First-principles data

MoPt₅ (space group Cm, No. 8)
functional: MACE-MPA-0 (machine-learned potential)
unit cell volume: 187.6 Å³
number of atoms in the cell: 12

Hf₃ZrSb₂ (space group C2/m, No. 12)
functional: GGA-PBEsol
unit-cell volume: 258.2 Å³
number of formula units Z: 2

InGa3As3P (space group Pm)
functional: GGA-PBEsol
unit cell volume: 186.3 Å³
number of atoms in the cell: 8

Ca₂PbTe₃ (space group Immm, No. 71)
functional: PET-OMAD-S (machine-learned potential)
volume of the conventional unit cell (Z = 2): 386.1 Å³
volume per atom: 32.18 Å³

Ca2MgAg4Al3 (space group P-4m2)
functional: GGA-PBEsol
unit cell volume (10 atoms): 208.8 Å³
volume per atom: 20.88 Å³

CaPbTe₂ (space group P4/mmm, No. 123)
functional: GGA-PBEsol
conventional cell volume: 130.0 Å³
number of formula units Z: 1
volume per atom: 32.50 Å³

Sr₃SnGeN₂ (space group P2₁/m, No. 11)
functional: r2SCAN+rVV10
conventional cell volume: 330.4 Å³
number of formula units Z: 2

BaSr₂Co₃O₆ (space group C2, No. 5)
functional: GGA-PBEsol
conventional cell volume (24 atoms): 353.6 Å³
volume per atom: 14.73 Å³

GeIn (space group Pm3̄m, No. 221)
functional: GGA-PBEsol
conventional cell volume: 43.63 Å³
number of atoms in the cell: 2
volume per atom: 21.82 Å³

Ba₆Cr₅O₁₅ (space group R32, No. 155)
functional: PBE+U
unit cell volume (hexagonal axes): 1179 Å³
number of atoms in the cell: 78

Rb₃Nb₂AsSe₁₁ (space group Cc, No. 9)
functional: PBE0
cell volume: 2126 Å³
number of atoms in the cell: 68

TiWPtAl₅ (space group Pmm2, No. 25)
functional: PET-OMat-S (machine-learned potential)
unit-cell volume: 123.2 Å³
number of formula units Z: 1
volume per atom: 15.40 Å³